HSE06 gives W on La's site in hexagonal La2O3 (space group P-3m1) a luminescence band width at 300 K for capture of a hole by the defect with charge +2 of 0.71 eV.

r2SCAN+rVV10 with HSE06 band edges predicts that Ca on Li's site in LiCaYBr6 (space group P-31c) (remark: further charges may be stable) has a luminescence band width at 300 K for capture of a hole by the defect with charge 0 of 0.48 eV.

r2SCAN with HSE06 band edges predicts that F on O's site in Sr6ZrO8 (space group Fm-3m) (site 24e at 0.21 0 0) (remark: further charges may be stable) has a luminescence band width at 300 K for capture of a hole by the defect with charge 0 of 0.63 eV.

r2SCAN+rVV10 with HSE06 band edges predicts that a Ni substitutional on Cd in wurtzite CdSe (space group P6_3mc) has a FWHM at 300 K of the luminescence from electron capture by a centre of charge +1 of 0.26 eV.

r2SCAN with HSE06 band edges gives a Nd substitutional on Na in triclinic ordered K1.25Na0.75MoO4 (space group P1) (position 1a, x/a = 0.72, y/b = 0.38, z/c = 0.59) (remark: further charges may be stable) a luminescence band width at 300 K for capture of a hole by the defect with charge +1 of 0.46 eV.

r2SCAN+rVV10 with HSE06 band edges predicts that C on P's site in NaP15 (space group P-1) (site 2i at 0.02 0.44 0.34) has a FWHM at 300 K of the luminescence from electron capture by a centre of charge 0 of 0.24 eV.

r2SCAN with HSE06 band edges predicts that Mg on Ga's site in GaVO4 (space group Cmcm) (remark: further charges may be stable) has a FWHM at 300 K of the luminescence from electron capture by a centre of charge 0 of 0.69 eV.

r2SCAN with HSE06 band edges gives Al vacancy in InAl3As4 (space group P-43m) a FWHM at 300 K of the luminescence from electron capture by a centre of charge -1 of 0.24 eV.

r2SCAN+rVV10 with HSE06 band edges predicts that a Sr vacancy in trigonal SrCa2P2 (space group P-3m1) (remark: further charges may be stable) has a FWHM at 300 K of the luminescence from electron capture by a centre of charge -1 of 0.34 eV.

DD-RSH-CAM predicts that Ca on Ti's site in anatase TiO2 (space group I41/amd) has a FWHM at 300 K of the luminescence from electron capture by a centre of charge -1 of 0.83 eV.

r2SCAN with HSE06 band edges predicts that V on Zr's site in Zr3N4 (space group Pnma) (site 4c at 0.07 0.25 0.12) has a luminescence band width at 300 K for capture of a hole by the defect with charge 0 of 0.50 eV.

r2SCAN+rVV10 with HSE06 band edges predicts that a Ni substitutional on In in rhombohedral HgIn4P4S (space group R3m) (position 3a, x/a = 0, y/b = 0, z/c = 0.4) has a FWHM at 300 K of the luminescence from electron capture by a centre of charge 0 of 0.27 eV.

r2SCAN+rVV10 with HSE06 band edges gives antisite Sn on the Zn sublattice in orthorhombic BaZnSnS4 (space group Fdd2) (16b site (0.11, 0.12, 0.75)) (remark: further charges may be stable) a FWHM at 300 K of the luminescence from electron capture by a centre of charge +1 of 0.50 eV.

r2SCAN with HSE06 band edges gives an Ag self-interstitial in orthorhombic Ag3AsS4 (space group Pmn2_1) (remark: further charges may be stable) a luminescence band width at 300 K for capture of a hole by the defect with charge -1 of 0.30 eV.

HSE06 gives a B substitutional on Si in 8H-SiC (Wyckoff site 2b, x = 1/3, y = 2/3, z = 0.75) (remark: further charges may be stable) a FWHM at 300 K of the luminescence from electron capture by a centre of charge 0 of 0.70 eV.

r2SCAN with HSE06 band edges predicts that N on O's site in LiCl·H2O (space group Cmcm) (remark: further charges may be stable) has a FWHM at 300 K of the luminescence from electron capture by a centre of charge 0 of 0.78 eV.

HSE06 predicts that Zn on Ga's site in β-Ga2O3 (space group C2/m) (site 4i at 0.09 0 0.29) (remark: further charges may be stable) has a FWHM at 300 K of the luminescence from electron capture by a centre of charge 0 of 0.69 eV.

r2SCAN with HSE06 band edges predicts that an Er substitutional on Sr in rhombohedral SrGa2As2O7 (space group R32) (remark: The perfect crystal gains by a distortion that a defect or a carrier set off in another calculation, so it is probably unstable at 0 K, and these numbers are for the undistorted form) has a luminescence band width at 300 K for capture of a hole by the defect with charge 0 of 0.84 eV.

r2SCAN+rVV10 with HSE06 band edges gives a S vacancy in rhombohedral ordered SrSe0.75S0.25 (space group R-3m) (remark: further charges may be stable) a FWHM at 300 K of the luminescence from electron capture by a centre of charge +2 of 0.43 eV.

r2SCAN+rVV10 with HSE06 band edges gives a B substitutional on C in monoclinic C22H14 (space group P2_1) (position 2a, x/a = 0.18, y/b = 0.66, z/c = 0.23) a FWHM at 300 K of the luminescence from electron capture by a centre of charge 0 of 0.29 eV.

r2SCAN with HSE06 band edges predicts that a Cu interstitial defect in cubic ScF3 (space group Pm-3m) has a FWHM at 300 K of the luminescence from electron capture by a centre of charge +2 of 0.83 eV.

r2SCAN with HSE06 band edges gives a N substitutional on O in tetragonal Zr3SiO8 (space group I-42m) (Wyckoff position 8i (0.2, 0.2, 0.42)) a FWHM at 300 K of the luminescence from electron capture by a centre of charge 0 of 0.74 eV.

r2SCAN with HSE06 band edges gives a La self-interstitial in monoclinic La4Al2O9 (space group P2_1/c) a luminescence band width at 300 K for capture of a hole by the defect with charge +2 of 0.57 eV.

r2SCAN+rVV10 with HSE06 band edges predicts that antisite Ge on the Cd sublattice in monoclinic ordered CdGeAs1.5P0.5 (space group C2) (remark: further charges may be stable) has a luminescence band width at 300 K for capture of a hole by the defect with charge +1 of 0.27 eV.

r2SCAN+rVV10 with HSE06 band edges gives F on Se's site in MgZnSe2 (space group R3m) (site 3a at 0 0 0.62) (remark: further charges may be stable) a luminescence band width at 300 K for capture of a hole by the defect with charge -1 of 0.55 eV.

DD-RSH-CAM predicts that antisite S on the Zn sublattice in 6H-ZnS (space group P6_3mc) (position 2a, x/a = 0, y/b = 0, z/c = 0) has a luminescence band width at 300 K for capture of a hole by the defect with charge -1 of 0.61 eV.

r2SCAN with HSE06 band edges predicts that a N substitutional on O in alpha-Bi2Mo3O12 (4e Wyckoff site, (x, y, z) = (0.38, 0.21, 0.43)) (remark: further charges may be stable) has a FWHM at 300 K of the luminescence from electron capture by a centre of charge 0 of 0.64 eV.

r2SCAN+rVV10 with HSE06 band edges predicts that a Eu substitutional on Na in orthorhombic Na2PbI4 (space group Cmmm) has a luminescence band width at 300 K for capture of a hole by the defect with charge -1 of 0.43 eV.

r2SCAN with HSE06 band edges predicts that a Mo substitutional on Nb in Wadsley–Roth Nb9O21(PO4) (space group I-4) (Wyckoff position 8g (0.11, 0.22, -0.01)) (remark: further charges may be stable; By its imaginary polar vibration the perfect crystal would distort at 0 K, and these numbers are for the undistorted form) has a luminescence band width at 300 K for capture of a hole by the defect with charge 0 of 0.65 eV.

r2SCAN with HSE06 band edges predicts that a Cr substitutional on Zr in rhombohedral Bi2ZnZrO6 (space group R3) has a FWHM at 300 K of the luminescence from electron capture by a centre of charge 0 of 0.66 eV.

HSE06 gives an As substitutional on O in polar orthorhombic HfO2 (space group Pca2_1) (position 4a, x/a = 0.13, y/b = 0.43, z/c = 0.36) (remark: further charges may be stable) a luminescence band width at 300 K for capture of a hole by the defect with charge -1 of 0.61 eV.

r2SCAN+rVV10 with HSE06 band edges predicts that a Se self-interstitial in orthorhombic ordered Mg0.75Hg0.25Se (space group Pmn2_1) (remark: further charges may be stable) has a FWHM at 300 K of the luminescence from electron capture by a centre of charge +2 of 0.62 eV.